Task: estimate the PBEsol result for Mg4GaIn5 (space group P4/mmm).
Answer: energy of formation -0.09 eV per atom

Q: What does PBEsol give for LaAgPb (space group P63mc)?
A: The energy of formation is -0.53 eV per atom.

Q: What does r2SCAN+D3(BJ) give for Cs₃RbLi₂BiAs (space group P3m1, no. 156) (remark: doubtful: it includes the strain energy of another functional's geometry)?
A: The energy of formation is -0.48 eV per atom.

Q: What does r2SCAN+rVV10 give for BaTiSe3 (space group C2221)?
A: The energy of formation is -1.78 eV per atom.

Q: What does HSE06 give for CsNa₂VO₄ (space group I-42m, no. 121)?
A: The energy of formation is -2.23 eV per atom.

Q: What does r2SCAN give for Y₃Rh₂PtZn₃ (space group P-62m, no. 189)?
A: The energy of formation is -0.82 eV per atom.

Q: What does r2SCAN give for RhPt₂Ge₃ (space group R-3c, no. 167)?
A: The energy of formation is -0.46 eV per atom.

Q: What does r2SCAN+rVV10 give for Ga7Se10 (space group R32)?
A: The energy of formation is -0.69 eV per atom.

Task: estimate the GAM result for NaAlS2 (space group P-4m2).
Answer: energy of formation -0.80 eV per atom

Task: estimate the r2SCAN+rVV10 result for CaZnBi₂ (space group I4/mmm, no. 139).
Answer: energy of formation -0.46 eV per atom

Q: What does r2SCAN give for Y2BiTe (space group R-3m)?
A: The energy of formation is -1.35 eV per atom.

Q: What does r2SCAN give for Ca₆AuZn₅ (space group Cmmm, no. 65)?
A: The energy of formation is -0.33 eV per atom.